According to DFT (r2SCAN), double perovskite Ca₂AlNbO₆ has a modulus of rigidity (G) of 111 GPa, a Young's modulus of 277 GPa, a Poisson's ratio of 0.26, a density of 4.44 g/cm³, a B of 189 GPa and a universal elastic anisotropy (AU) of 0.06.

According to r²SCAN+U, rhombohedral Zn₃CoFe₈O₁₆ (space group R3m) has a modulus of rigidity (G) of 74 GPa and a Young's modulus of 196 GPa.

At the DFT (r2SCAN) level, Mn3Si2Se6 (space group P-31c) shows a modulus of rigidity (G) of 28 GPa and a Young's modulus of 70 GPa.

According to DFT (r2SCAN), tetragonal VCo₂Ni (space group P4/mmm) has a modulus of rigidity (G) of 131 GPa, a Young's modulus of 324 GPa, a Poisson's ratio of 0.24, a density of 8.68 g/cm³ and a universal elastic anisotropy (AU) of 0.85.

According to DFT (r2SCAN), orthorhombic silver hexaselenohypodiphosphate (space group P2₁2₁2₁) has a modulus of rigidity (G) of 13.7 GPa, a Young's modulus of 36.3 GPa, a Poisson's ratio of 0.32, a density of 5.79 g/cm³, a B of 32.5 GPa and a universal elastic anisotropy (AU) of 0.41.

According to DFT (r2SCAN), Hf2NiCu3 (space group P4mm) has a modulus of rigidity (G) of 60.7 GPa, a Young's modulus of 161 GPa, a Poisson's ratio of 0.33, a density of 11.5 g/cm³, a B of 155 GPa and a universal elastic anisotropy (AU) of 1.3.

At the DFT (LDA) level, tetragonal PrRu₄B₄ (space group P4₂/n) shows a modulus of rigidity (G) of 108 GPa and a Young's modulus of 285 GPa.

According to DFT (r2SCAN), Y2GaSi (space group Amm2) has a modulus of rigidity (G) of 61.9 GPa, a Young's modulus of 149 GPa, a Poisson's ratio of 0.20, a density of 5.02 g/cm³, a B of 82.4 GPa and a universal elastic anisotropy (AU) of 0.26.